DFT results

| crystal | space group | theory | result |
|---|---|---|---|
| double perovskite Y<sub>2</sub>NiMnO<sub>6</sub> | - | r2SCAN+U | field gradient Vzz (Mn) 1.21 ×10²¹ V/m²; field gradient's asymmetry (Mn) 0.50; quadrupole coupling size (Mn) 9.68 MHz; highest NQR line (Mn) 2.78 MHz |
| NaLa2USe6 | R3 | r2SCAN+rVV10 | field gradient Vzz (Na) 0.24 ×10²¹ V/m²; field gradient's asymmetry (Na) 0.00; quadrupole coupling size (Na) 0.592 MHz; highest NQR line (Na) 0.296 MHz |
| intermetallic Nb<sub>6</sub>MoRh | Pm-3, #200 | r2SCAN | field gradient Vzz (Nb) 12.0 ×10²¹ V/m²; field gradient's asymmetry (Nb) 0.13; quadrupole coupling size (Nb) 92.5 MHz; highest NQR line (Nb) 15.4 MHz; field gradient Vzz (Mo) 0.00 ×10²¹ V/m²; field gradient Vzz (Rh) 0.00 ×10²¹ V/m² |
| rhodium sulfide (Rh<sub>2</sub>S<sub>3</sub>) | R-3, #148 | r2SCAN | field gradient Vzz (S) 5.01 ×10²¹ V/m²; field gradient's asymmetry (S) 0.09; quadrupole coupling size (S) 8.41 MHz; highest NQR line (S) 4.21 MHz |
| strontium iridium silver carbide (Sr<sub>2</sub>IrAgC) | P4/mmm, #123 | r2SCAN | field gradient Vzz (Sr) -12.9 ×10²¹ V/m²; field gradient's asymmetry (Sr) 0.17; quadrupole coupling size (Sr) 94.8 MHz; highest NQR line (Sr) 15.8 MHz; field gradient Vzz (Ag) -1.90 ×10²¹ V/m²; field gradient's asymmetry (Ag) 0.00 |
| intermetallic Rh<sub>4</sub>PtZn<sub>2</sub>Sn | P4/mmm, #123 | r2SCAN | field gradient Vzz (Rh) 2.16 ×10²¹ V/m²; field gradient's asymmetry (Rh) 0.75; field gradient Vzz (Sn) 1.01 ×10²¹ V/m²; field gradient's asymmetry (Sn) 0.00 |
| Si1 Te1 Ti1 | P4/nmm, #129 | r2SCAN+rVV10 | field gradient Vzz (Te) -4.08 ×10²¹ V/m²; field gradient's asymmetry (Te) 0.00 |
| intermetallic LaSc<sub>3</sub>Ni<sub>8</sub> | P3m1, #156 | r2SCAN | field gradient Vzz (La) -1.43 ×10²¹ V/m²; field gradient's asymmetry (La) 0.00; quadrupole coupling size (La) 7.11 MHz; highest NQR line (La) 1.52 MHz |
| yttrium rhenium oxide (Y<sub>3</sub>ReO<sub>7</sub>) | C222<sub>1</sub>, #20 | r2SCAN | field gradient Vzz (Re) -15.0 ×10²¹ V/m²; field gradient's asymmetry (Re) 0.91; quadrupole coupling size (Re) 703 MHz; highest NQR line (Re) 189 MHz |
| intermetallic Ti<sub>3</sub>Ir<sub>4</sub>Al | Pmma, #51 | r2SCAN | field gradient Vzz (Al) -0.51 ×10²¹ V/m²; field gradient's asymmetry (Al) 0.84; quadrupole coupling size (Al) 1.79 MHz; highest NQR line (Al) 0.487 MHz |
| rubidium uranium tin oxide (Rb<sub>4</sub>U<sub>3</sub>SnO<sub>12</sub>) | Im-3m, #229 | r2SCAN | field gradient Vzz (Sn) 0.00 ×10²¹ V/m² |
| intermetallic TiPtAl | P6<sub>3</sub>/mmc, #194 | r2SCAN | field gradient Vzz (Al) 3.47 ×10²¹ V/m²; field gradient's asymmetry (Al) 0.00; quadrupole coupling size (Al) 12.3 MHz; highest NQR line (Al) 3.69 MHz |